DFT results

DFT (r2SCAN) gives orthorhombic HgTl2GeS4 (space group Pmn21, no. 31) an atomic volume of 29.2 Å3/atom.